Simulation summary

a-Ga0.8Mg0.2O1.4/GaN interface; DFT-r2SCAN (remark: a learned potential made the glass); mass density of the insulator: 4.730 g/cm³; ion-clamped dielectric constant of the insulator: 3.344
a-B0.6Sc0.4O1.5/GaN interface; DFT-r2SCAN (remark: a learned potential made the glass); mass density of the insulator: 2.461 g/cm³; ion-clamped dielectric constant of the insulator: 2.789
a-Y0.7Ta0.3O1.54N0.17/GaN interface; DFT-r2SCAN (remark: a learned potential made the glass); mass density of the insulator: 6.083 g/cm³; ion-clamped dielectric constant of the insulator: 4.112
amorphous Al0.7Ti0.3O1N0.43 on GaN; DFT-r2SCAN (remark: a learned potential made the glass); mass density of the insulator: 3.211 g/cm³; ion-clamped dielectric constant of the insulator: 4.090